| formula | symmetry | functional | result |
|---|---|---|---|
| Y2Zn15Ga2 | R-3m | r2SCAN | colour CIELAB (L*) 84; colour CIELAB (a*) 0.00; colour CIELAB (b*) -5; colour CIELAB (C*) 5 |
| MgZnW2N4 | No. 164 | r2SCAN | formation energy -0.74 eV/atom |